First-principles data

Calculations on tetragonal Pb₂TiNbO₆ [P4/mmm] with MACE-MPA-0 (machine-learned potential) yield a unit cell volume of 132.9 Å³, a number of atoms in the cell of 10 and a volume per atom of 13.29 Å³.
Calculations on orthorhombic Re₂CoSn₃ [Cmmm] with HSE06 hybrid DFT yield a unit cell volume (Z = 2) of 228.8 Å³.